Computed values

r2SCAN predicts that Sn2Ge2O7 (#2) has a bulk elastic modulus of 84 GPa.
r2SCAN gives TiZr4Sc (#15) an orbital-resolved DOS at E_F for Sc 3d (eV⁻¹ per Sc atom) of 0.96, an orbital-resolved DOS at E_F for Zr 4d (eV⁻¹ per Zr atom) of 0.91 and an orbital-resolved DOS at E_F for Ti 3d (eV⁻¹ per Ti atom) of 0.93.
r2SCAN predicts that Y4N3F (#65) has a daylight transmission at 10 nm thickness of 78 %, a bandwidth of hyperbolic dispersion of 0.00 eV and an absorptive part ε_2 of the interband dielectric function averaged from 800 to 2500 nm of 9.9.
r2SCAN+rVV10 gives Bi2InNaCs2 (#72) an average Bader volume per Cs atom of 44.0 Å3, an average Bader volume per Na atom of 11.2 Å3, an average Bader volume per In atom of 27.4 Å3 and an average Bader volume per Bi atom of 57.6 Å3.
r2SCAN gives PtPdCoV (#119) a mean Bader charge on vanadium atoms of 1.27 e, a mean Bader charge on cobalt atoms of 0.20 e, a mean Bader charge on palladium atoms of -0.48 e and a mean Bader charge on platinum atoms of -0.98 e.
r2SCAN gives AlInPd2 (#4) a DOS at E_F of 0.29 per eV per atom.
r2SCAN+SOC gives TaMoN (P4/nmm) (remark: The undoped crystal's own electrons and holes change the coefficient by 10 μV/K or more up to 10²¹ per cm³ at 300 K, up to 10²¹ at 600 K and up to 10²¹ at 900 K, and the second set's often at heavier doping and lower temperature too. Those values hang on the overlap, and on giving electrons and holes the same relaxation time. r2SCAN can close a real gap. HSE06 gives these bands no gap) an intrinsic conductivity per unit relaxation time (σ/τ) at room temperature of 600 ×10¹⁸ per Ω m s, an intrinsic conductivity per unit relaxation time (σ/τ) at T = 600 K of 590 ×10¹⁸ per Ω m s and an intrinsic conductivity per unit relaxation time (σ/τ) at T = 900 K of 580 ×10¹⁸ per Ω m s.
HSE06 predicts that GaCrS3 (#36) has a calculated bandgap of 2.0 eV.
r2SCAN gives Pd2IrNb2 (#71) a mean atomic volume of 16 Å^3/atom.
r2SCAN gives FeMnW (#166) a spin contribution to the total magnetic moment with SOC of 0.55 μB per formula unit.
r2SCAN+rVV10 gives SrAg2Se2 (P-3m1) a bulk elastic modulus of 56 GPa.
HSE06 gives Ga2Na4S5 (#14) a calculated min. direct gap of 3.65 eV, a calculated band gap including spin-orbit coupling of 3.64 eV, a mass density of 2.65 g/cm³ and an E_hull (compound itself excluded from the hull) of -7 meV/atom.
rev-vdW-DF2 gives a sheet of tolbachite (CuCl2) (C2/m) (3 layers) a cleaving energy of 0.2 J m⁻².
r2SCAN+rVV10 gives GaTlNa2Se4 (#121) an electron band mass of 0.59 m0.
r2SCAN gives melilite-type MnSr2Ge2OS6 a modulus of rigidity of 20.4 GPa, a modulus of elasticity of 53.3 GPa, a ν of 0.31, a mass density of 3.43 g/cm³, a bulk modulus of 46.0 GPa and a universal anisotropy factor A_U of 0.19. Experiment gives it a density of 3.45 g/cm³ (tetragonal, calculated from lattice parameters, X-ray).
r2SCAN gives SnCa2Se2S (#44) ((001)-plane biaxial strain: +2.25%) an elastic strain energy of 8.366 meV/atom and an average in-plane normal stress (+ tensile, − compressive) of 2.243 GPa.
r2SCAN predicts that TcCrPbO6 (#149) has a μ_Cr of 2.06 μ_B and a μ_Tc of 0.42 μ_B.
PBEsol+U gives the (110) surface of KLiZnO2 (C2/m) (9.4 Å film) a surface ionization potential (IP) of 3.8 eV.
r2SCAN+rVV10 gives Fm-3m Yb(100) on Fm-3m ZrC(100) a separation work of 1.86 J m⁻², a shortest nearest-neighbor distance across the interface of 2.47 Å and a contact potential difference of -1.24 eV.
r2SCAN gives Ir12RuCo3 (#123) a mean Bader charge on cobalt atoms of 0.62 e, a mean Bader charge on ruthenium atoms of 0.42 e and a mean Bader charge on iridium atoms of -0.19 e.
r2SCAN+rVV10 predicts that C7H9NO2 (#2) has a distance to the convex hull of 190 meV/atom, an atomisation energy per atom of 4.76 eV/atom and a mass density of 1.50 g/cm³.
r2SCAN+SOC predicts that Rh9CrV2 (#123) has a V orbital moment for magnetization along the c axis of -0.005 μ_B and a V orbital magnetic moment (spin quantization axis along a) of -0.007 μ_B.
HSE06 predicts that BeCu2Br4 (I-42m) has a calculated direct gap E_g,dir of 3.542 eV and a harmonic average of the effective mass of holes over crystal directions of 1.110 m0.
r2SCAN gives MgV4S8 (F-43m) a calculated min. direct gap of 0.87 eV.
r2SCAN predicts that In5CoCe (#123) has an E_form of -0.3 eV/atom.
HSE06 predicts that Pt4RuFe3 (#139) (remark: not the ground state) has a calculated bandgap of 0.0 eV.
r2SCAN gives HfPd (Pm-3m) a wavelength at the reflectance minimum of 410 nm and a reflectance at the dip minimum of 17 %.
HSE06 gives Sr4SbPBr2 (P2/m) a calculated bandgap of 1.6 eV.
r2SCAN predicts that InPt4Sc2Ge (#38) has a mean Bader charge on scandium atoms of 1.71 e, a mean Bader charge on platinum atoms of -1.08 e, a mean Bader charge on indium atoms of 0.53 e and a mean Bader charge on germanium atoms of 0.38 e.
r2SCAN+U gives Mg30ZnCoO32 (P4/mmm) a distance to the convex hull of 3 meV/atom and a mass density of 3.80 g/cm³.
r2SCAN+rVV10 gives InSb (100) (F-43m) covered by TaN (100) (Fm-3m) a shortest nearest-neighbor distance across the interface of 2.92 Å and an interface dipole Δ of -1.09 eV.
r2SCAN+SOC gives GaNiFe2 (#123) a Ni orbital moment for magnetization along the c axis of 0.020 μ_B and a Ni orbital magnetic moment (spin quantization axis along a) of 0.034 μ_B.